tetragonal palladium sulfide Pd7S8 (P-4) by r²SCAN -> volume 18 Å³/atom
tetragonal titanium tantalum carbide TiTaC2 (P42/mmc) by r2SCAN, from the Fermi surface -> average plasma frequency 5.89 eV
triclinic SnGe3RuP4 (P1) by GGA-PBEsol -> formation energy from the elements -0.2 eV atom⁻¹
tetragonal intermetallic VRh3In2 (P4/mmm) by r²SCAN -> per-atom electron population of the occupied In(5p) states 2.1, occupied In 5p band centre relative to EF -4.12 eV
amorphous lanthanum niobium oxide (La0.51Nb0.49O1.99) by r2SCAN+rVV10 (remark: a learned potential made the glass) -> ρ 5.56 g/cm3
tetragonal BaMgAsF (P4/nmm), holes by HSE06+SOC -> largest ratio of power factor to scattering time at 300 K 11 ×10¹⁰ W/(m K² s), largest ratio of power factor to scattering time at 600 K 24 ×10¹⁰ W/(m K² s), largest ratio of power factor to scattering time at 900 K 37 ×10¹⁰ W/(m K² s)
RhPd8Au2 (C2/m) by r²SCAN -> bandgap calculated with spin–orbit coupling (SOC) 0.00 eV
monoclinic sodium lithium silver chloride NaLiAg2Cl6 (C2/c) by r2SCAN+rVV10 -> N(EF) 0.14 per eV per atom
tetragonal calcium magnesium titanium oxide CaMg14TiO16 (P4/mmm) by r2SCAN+U shifted to the HSE06 gap -> long-wavelength index of refraction 1.77, optical permittivity ε_opt 3.13, real refractive index (589 nm) 1.79, static electronic birefringence 0.020, refractive-index anisotropy at 589 nm 0.029, direct absorption onset at α = 1 μm⁻¹ 3.34 eV
triclinic NaAgHgGeSSe3 (P1) by GGA-PBEsol (remark: doubtful: the cell and its end members may not have kept one structure) -> energy of mixing ΔE_mix (reference states: Ag2HgGeSSe3 and Na2HgGeSSe3, both in space group Cm) 12.63 meV per atom
cuprite (Cu2O), complex formed by a Zn substitutional on Cu and a Zn substitutional on Cu by r²SCAN -> (2+/1+) thermodynamic transition level above the valence band edge -0.05 eV, (1+/0) thermodynamic transition level above the valence band edge 0.04 eV
orthorhombic Si2Se (Cmcm), N substitutional on Se, Δμ at the growth limit of lowest defect ΔHf by r2SCAN+rVV10 with HSE06 band edges -> formation energy in the 0 charge state with the Fermi level at the valence band maximum 2.67 eV, formation energy in the -1 charge state with the Fermi level at the valence band maximum 2.72 eV
cubic sodium thallium gallium fluoride NaTl2GaF6 (Fm-3m) by r²SCAN -> hull distance 0.0 meV per atom, cohesive energy of the solid 3.95 eV atom⁻¹, mass density 6.89 g/cm3, heat of formation with spin-orbit effects included -2.579 eV atom⁻¹
rhombohedral barium magnesium telluride Ba4MgTe5 (R-3m) by SCAN (remark: doubtful: it includes the strain energy of another functional's geometry) -> formation energy from the elements -1.8 eV atom⁻¹
a-Te-Si-Se (28 at.% Si and 7 at.% Se, balance Te) by r2SCAN+rVV10 (remark: a learned potential made the glass) -> ρ 4.457 g/cm3, elastic modulus 15.138 GPa, ⟨CN⟩ 2.580, mean bond distance 2.545 Å, formation energy per atom -0.014 eV atom⁻¹
rhombohedral Al3O3N(02-21) slab (R-3m) by r²SCAN -> surface energy γ 2.2 J m⁻²
rhombohedral strontium lead chloride SrPbCl6 (R-3m) by GGA-PBEsol (remark: doubtful: it includes the strain energy of another functional's geometry) -> formation energy from the elements -1.3 eV atom⁻¹
monoclinic Ca2MgFeSi4O12 (C2) by r2SCAN+U -> mean Fe spin magnetic moment including the spin polarization it induces 4 μB
rhombohedral intermetallic MgLaPdAg (R3m) by PET-OMAD-S (machine-learned potential) -> GH 20.75 GPa, modulus of elasticity (Hill average) 55.64 GPa, elastic constant C11 91.94 GPa, elastic constant C12 54.12 GPa, elastic constant C13 38.49 GPa, elastic constant C33 82.06 GPa
rhombohedral Bi6SbO12 (R-3) by r²SCAN -> N(EF) with SOC 0.49 per eV per atom
tetragonal GeSi2C2Sn (I-4m2) by PET-OMat-S (machine-learned potential) -> formation energy from the elements 0.4 eV atom⁻¹
monoclinic C11H14BrKN4O2Pt (C2/m) by r2SCAN+rVV10 -> K-site Vzz 1.24 ×10²¹ V/m², ηQ(K) 0.13, absolute value of eQV_zz/h at the potassium nucleus 1.81 MHz, highest NQR transition frequency for K 0.905 MHz, O-site Vzz 15.6 ×10²¹ V/m², ηQ(O) 0.60
cubic lithium thallium carbide LiTlC (F-43m) by PET-OMat-S (machine-learned potential) -> volume 15 Å³/atom
Ta2SiGe3 (Amm2) by r²SCAN -> lattice constant a 4.743 Å, cell parameter along the b axis 4.741 Å, c 8.377 Å, mass density 10.72 g/cm3, average nearest-neighbour interatomic distance 2.734 Å, mean Ta–neighbor distance (10 nearest neighbors) 2.756 Å
half-Heusler ErAuSn (F-43m) by r2SCAN+SOC (remark: The undoped crystal's own electrons and holes change the coefficient by 10 μV/K or more up to 10²⁰ per cm³ at 300 K, up to 10²⁰ at 600 K and up to 10²⁰ at 900 K, and the second set's often at heavier doping and lower temperature too. Those values, of which some even have their sign reversed, hang on the overlap, and on giving electrons and holes the same relaxation time. r2SCAN can close a real gap. In the DFT code and without spin-orbit coupling, HSE06 gives these bands a gap of 0.20 eV) -> σ/τ (undoped, 300 K) 5.8 ×10¹⁸ per Ω m s, σ/τ (undoped, 600 K) 10 ×10¹⁸ per Ω m s, σ/τ (undoped, 900 K) 16 ×10¹⁸ per Ω m s
MoSi2-type Ti2Zn (I4/mmm) by SCAN -> DOS within ~0.4 eV of EF 0.771 states/eV per atom
monoclinic intermetallic IrGaSn3 (C2/m) by r²SCAN -> C11 146 GPa, C12 50.8 GPa, C13 80.4 GPa, C22 161 GPa, C23 35.3 GPa, C33 147 GPa
tetragonal intermetallic CaPt2Al2 (I4/mmm) by r²SCAN (remark: metallic, and in good metals electrons carry most of the heat) -> B/G 3.33, longitudinal acoustic velocity 4.25 km/s, shear wave velocity 1.97 km/s, Debye velocity 2.22 km/s, Debye temp. 249 K, κ_min 0.65 W/m-K
rhombohedral P (R-3m), ε_[0001] = -1.2%, uniaxial by rVV10 -> calculated energy gap 2.0 eV [experiment: unstrained P (black phosphorus, Cmce): band gap = 0.3 eV (bulk)]
monoclinic rubidium lithium neptunium bromide RbLiNpBr5 (C2/c) by r2SCAN+U -> Rb-site Vzz 4.08 ×10²¹ V/m², ηQ(Rb) 0.26, absolute value of eQV_zz/h at the rubidium nucleus 13.2 MHz, highest NQR transition frequency for Rb 6.65 MHz, Li-site Vzz 0.026 ×10²¹ V/m², ηQ(Li) 0.71
orthorhombic indium tin bromide In3SnBr5 (P212121) by r2SCAN+rVV10 -> per-atom electron population of the occupied Br(4p) states 5.3, band center ε_4p − E_VBM of occupied Br states -2.74 eV
R-3m GaGeTe(0001) on P-3m1 Tm2O2S(0001) by r2SCAN+rVV10 -> interface separation energy 0.282 J m⁻², d_min (film–substrate) 3.34 Å, interfacial dipole -0.0788 eV